Calculated properties

strontium niobium oxide Sr4Nb2O9 (space group P63/m)
functional: r2SCAN
highest LO frequency of the IR-active modes: 789 1/cm

lisitsynite (KSi2BO6)
functional: r2SCAN
highest LO frequency of the IR-active modes: 1175 1/cm

AgInGeSe4 (space group I-4)
functional: r2SCAN and r2SCAN+rVV10
highest LO frequency of the IR-active modes: 289 1/cm

yttrium aluminum oxide Y3AlO6 (space group Cmc21)
functional: r2SCAN
highest LO frequency of the IR-active modes: 800 1/cm